With vdW-DF2, we obtain for Li₅Br₄F [R-3m, no. 166] a mean atomic volume of 19.1 Å3/atom. With r2SCAN, we obtain for PtAgBi [F-43m] a mean atomic volume of 22.6 Å3/atom. Calculations on V₄W₃Mo₄ intermetallic [C2/m, no. 12] with r2SCAN yield a mean atomic volume of 14.8 Å3/atom. Calculations on Ta₄Ni₄Ir₅ intermetallic [I4/m, no. 87] with r2SCAN yield a mean atomic volume of 14.3 Å3/atom. Calculations on Ge9O3N10 [P63] with r2SCAN yield a mean atomic volume of 12.8 Å3/atom. Calculations on strontium rhodium palladium arsenide (Sr₃Rh₂Pd₂As₄) [P-3m1, no. 164] with r2SCAN yield a mean atomic volume of 22.5 Å3/atom. Calculations on calcium lanthanum tantalum oxide (Ca₂LaTaO₆) [Pc, no. 7] with r2SCAN yield a mean atomic volume of 13.6 Å3/atom. Calculations on Ca₂PdPt intermetallic [Fm-3m, no. 225] with r2SCAN yield a mean atomic volume of 21.0 Å3/atom. Calculations on ScWC2 [P63/mmc] with r2SCAN yield a mean atomic volume of 11.1 Å3/atom. With PET-MAD-S 1.6+D3(BJ) (machine-learned potential), we obtain for Ga4Al4Sb5As3 [P3m1] a mean atomic volume of 26.3 Å3/atom. With r2SCAN, we obtain for CaAlIn intermetallic [I4/mmm, no. 139] a mean atomic volume of 25.2 Å3/atom. Calculations on La₉In₂Sn intermetallic [P4/mmm, no. 123] with r2SCAN yield a mean atomic volume of 32.6 Å3/atom. Calculations on MoPd₂Au₂ intermetallic [P-3m1, no. 164] with r2SCAN yield a mean atomic volume of 16.1 Å3/atom. Calculations on Y6NiPt3Ag6 [P-6] with PBEsol yield a mean atomic volume of 20.7 Å3/atom. Calculations on SrCd2Pt [Cmcm] with PET-OMat-S (machine-learned potential) yield a mean atomic volume of 24.8 Å3/atom. Calculations on bismuth selenide bromide [P6₃mc, no. 186] with LDA yield a mean atomic volume of 29.5 Å3/atom.